Within r2SCAN+rVV10 shifted to the HSE06 gap, Ba(SH)$_2$ [P$\bar{3}$m1, trigonal] is found to have a photon energy hν at the 1 per micron onset of direct absorption of 4.68 eV, a calculated absorption onset relative to the band gap of 0.45 eV, a photon energy hν at the 10 per micron onset of direct absorption of 4.88 eV, a direct absorption coefficient at 589 nm of 0.00 per μm and a theoretical maximum power conversion efficiency of a 0.5 μm thick solar cell from direct absorption of 0.0 %.
Within r2SCAN with HSE06 band edges, La on Si's site in 4H-SiC [P63mc] (site 2a at 0 0 0) is found to have an unpaired-electron count n$_{unp}$ at a net charge of +2 of 3, an unpaired-electron count n$_{unp}$ at a net charge of 0 of 1 and an unpaired-electron count n$_{unp}$ at a net charge of -1 of 0.00.
CaVSi$_2$O$_6$ [C2/c, monoclinic] was studied in r2SCAN+U, where its EFG tensor eigenvalue V$_{zz}$ for Ca equals -3.92 ×10²¹ V/m², its EFG asymmetry parameter η at the Ca site equals 0.93, its modulus of the calcium nuclear quadrupole coupling e²Qq/h equals 3.87 MHz, its highest ν$_{NQR}$(Ca) equals 0.752 MHz, its EFG tensor eigenvalue V$_{zz}$ for V equals 0.72 ×10²¹ V/m² and its EFG asymmetry parameter η at the V site equals 0.54.
Within PBEsol+SOC, Y3Mg3Pt2Cu [P-62m] is found to have an a-axis resistivity at 300 K of 76 μΩ cm and an electrical resistivity along the c axis at 300 K of 24 μΩ cm.
rhombohedral alite (Ca$_3$SiO$_5$) was studied in DFT (r2SCAN) (remark: without LO-TO splitting), where its highest phonon wavenumber at q = 0 (without LO–TO splitting) equals 1037 cm-1.
RbCuAsCl$_6$ [C2, monoclinic] was studied in r2SCAN+rVV10 shifted to the HSE06 gap, where its RI (long-wavelength limit) equals 1.89, its electronic dielectric constant equals 3.56, its real part of the complex refractive index at 589 nm equals 1.99, its birefringence in the long-wavelength limit equals 0.092, its Δn(589 nm) equals 0.115 and its photon energy hν at the 1 per micron onset of direct absorption equals 2.21 eV.
PtAu2In2Bi2 [C2/m] was studied in r2SCAN+rVV10, where its calculated energy gap equals 0.00 eV.
Within DFT (r2SCAN), Sc$_4$Ni$_2$PdAu [R$\bar{3}$m, rhombohedral] is found to have an unscreened free-carrier plasma energy ħω_p of 5.38 eV, a lowest plasmon energy ħω_pl of 12.33 eV, a −Re(ε)/Im(ε) at a wavelength of 633 nm of 0.20, a solar absorptance of an opaque sample of 40 %, a T$_{vis}$ of a 10 nm film of 47 % and a hyperbolic window width of 0.00 eV.
Ni$_3$Sn$_4$ [C2/m, monoclinic] was studied in DFT (r2SCAN), where its nickel 3d density of states at the Fermi energy per eV per nickel atom equals 0.39, its tin 5s density of states at the Fermi energy per eV per tin atom equals 0.057 and its tin 5p density of states at the Fermi energy per eV per tin atom equals 0.29.
Hydrogen at an interstitial site (H$_{i}$) in BaSrMgSi$_2$O$_7$ [P2$_1$, monoclinic] (Δμ at the growth limit of lowest defect ΔH$_f$) was studied in r2SCAN with HSE06 band edges, where its E$_{form}$ at the VBM (q = +1) equals -1.94 eV, its E$_{form}$ at the VBM (q = 0) equals 3.21 eV and its E$_{form}$ at the VBM (q = -1) equals 6.46 eV.
Within DFT (PBEsol), HfTiCoNi [Amm2, orthorhombic] is found to have a bulk modulus of 169 GPa.
Within DFT (r2SCAN), an isolated Si solute atom in Y$_5$Ru$_2$ [C2/c, monoclinic] (remark: it replaces Ru) is found to have an E$_{sol}$ at the solubility limit of 0.49 eV and a ΔV of 5.7 Å³ per solute atom.
FeIrSe3 [Cmc21] was studied in SevenNet-l3i5 (machine-learned potential) (remark: without LO-TO splitting), where its highest phonon wavenumber at q = 0 (without LO–TO splitting) equals 282 cm-1.
SrThN$_2$ [R$\bar{3}$m, rhombohedral] (partner: Mg(0001)) was studied in r2SCAN+rVV10, where its W$_{ad}$ on Mg(0001) (r²SCAN+rVV10) equals 0.84 J m⁻².
Within DFT (r2SCAN), NbRu$_2$Pt [P4/mmm, tetragonal] is found to have a DOS within ~0.2 eV of E$_F$ of 0.702 states/eV per atom and an average v$_F$ of 4.905 10⁵ m/s.
Fe$_3$TeO$_8$ [P2, monoclinic] (at T = 600 K) was studied in r2SCAN+U, where its cubic-to-harmonic force ratio in percent at classical thermal displacements equals 20, its percentage contribution of four-phonon processes to the scattering of heat-carrying phonons equals 5 and its percentage of lattice thermal conductivity from wave-like tunnelling equals 11.
ordered ZrS$_{0.5}$Se$_{0.5}$Te [P3m1, trigonal] (uniaxial strain ∥ [11$\bar{2}$0]: -0.5%) was studied in rev-vdW-DF2, where its atomic volume equals 27.3 Å³/atom.
Within DFT (r2SCAN), ZnVTeO$_6$ [C2/c, monoclinic] is found to have an atomic volume of 11.0 Å³/atom.
Within r2SCAN+rVV10, Ba$_2$As$_3$ [P2$_1$/c, monoclinic] is found to have an E_above_hull of 7 meV/atom, a cohesive energy per atom of 3.87 eV/atom and a volumetric mass density of 5.39 g/cc.
TaMn$_2$Pt [P4/mmm, tetragonal] was studied in r2SCAN+SOC, where its tantalum orbital moment m$_{orb}$ for S ∥ c equals -0.072 Bohr magnetons and its orbital magnetic moment of tantalum with spins along [110] equals -0.073 Bohr magnetons.
Within r2SCAN with HSE06 band edges, a silicon-on-magnesium antisite defect (Si$_{Mg}$) in chalcopyrite MgSiP$_2$ (Δμ at the growth limit of lowest defect ΔH$_f$) (remark: further charges may be stable) is found to have a formation energy (E$_F$ = E$_g$/2) of 0.83 eV.
ScNbGaC [P$\bar{6}$m2, hexagonal] was studied in DFT (r2SCAN), where its real part ε$_1$ of the complex permittivity for 633 nm light equals -0.83 and its Im(ε) at 633 nm equals 20.
Within DFT (r2SCAN), K4Mg3F10 [I4/mmm] is found to have a closest Mg–F contact distance of 1.99 angstrom and a closest K–F contact distance of 2.62 angstrom.
SrAl$_8$ [I4/mmm, tetragonal] was studied in DFT (r2SCAN), where its Bader volume averaged over Sr sites equals 17.8 Å^3 and its Bader volume averaged over Al sites equals 19.3 Å^3.
CdGeBr$_4$ [C2/m, monoclinic] was studied in r2SCAN+rVV10, where its formation energy from the elements equals -0.99 eV/atom.
SrCo$_3$O$_6$ [C2/m, monoclinic] was studied in r2SCAN+U, where its E_above_hull equals 0.0 meV/atom and its volumetric mass density equals 5.03 g/cc.
A randomly mixed alloy of Cu$_2$CdSi$_{0.125}$Ge$_{0.875}$S$_4$ [Pmn2$_1$, orthorhombic] was studied in DFT (r2SCAN), where its formation energy from the elements equals -0.54 eV/atom.
Within DFT (r2SCAN), NiSi2 [Cmce] is found to have a reflection dip wavelength λ$_{dip}$ of 580 nm and a reflectance R(λ$_{dip}$) of 47 %.
Within DFT (r2SCAN), orthorhombic Gd$_2$TiO$_5$ is found to have a phonon free energy F$_{ph}$(50 K) of 63 meV/atom, a phonon free energy F$_{ph}$(100 K) of 61 meV/atom, a phonon free energy F$_{ph}$(200 K) of 51 meV/atom, a phonon free energy F$_{ph}$(298 K) of 34 meV/atom, a phonon free energy F$_{ph}$(600 K) of -57 meV/atom and a phonon free energy F$_{ph}$(1000 K) of -232 meV/atom.
Sr$_8$IrAg$_2$ [C2/m, monoclinic] was studied in r2SCAN+rVV10, where its nearest-neighbour spacing d(Ag–Ag) equals 2.86 angstrom, its closest Sr–Ir contact distance equals 2.87 angstrom and its closest Sr–Ag contact distance equals 3.18 angstrom.
Within r2SCAN+rVV10, C20H24Cl2N8Ru [I4] is found to have a formation energy from the elements of -0.10 eV/atom.
GaIn$_5$As$_3$Sb$_3$ [Pmm2, orthorhombic] (uniaxial strain ∥ [100]: +2.4%) was studied in DFT (r2SCAN), where its atomic volume equals 31.0 Å³/atom.